* Al4O3(AsO4)2 (P-1, No. 2), neutral oxygen monovacancy: DFT-r2SCAN change of the net moment by a vacancy 0.00 μB
* Ag2InBS4 (I-4, No. 82), neutral silver monovacancy: r²SCAN+rVV10 change of the net moment by a vacancy 0.00 μB
* hafnium platinum silicide (HfPtSi) (Pnma, No. 62), neutral hafnium monovacancy: DFT-r2SCAN change of the net moment by a vacancy 0.00 μB
* Ba2CdAs2 (Pnma), neutral Cd vacancy: DFT-r2SCAN change of the net moment by a vacancy 0.00 μB
* CaY7Ag2Si6As4 (R3m, No. 160), neutral yttrium monovacancy: DFT-r2SCAN change of the net moment by a vacancy 0.00 μB
* Cu8Ni4Fe3AlS16 (I-42m, No. 121), neutral copper monovacancy: DFT-r2SCAN change of the net moment by a vacancy 0.01 μB
* Mg2SiSe4 (Pnma), neutral Se vacancy: r²SCAN+rVV10 change of the net moment by a vacancy 0.00 μB
* GaAs2O6 (P6_3, No. 173), neutral oxygen monovacancy: DFT-r2SCAN change of the net moment by a vacancy 0.00 μB
* intermetallic Y2MnIr3 (P6_3/mmc, No. 194), neutral manganese monovacancy: DFT-r2SCAN change of the net moment by a vacancy 2.89 μB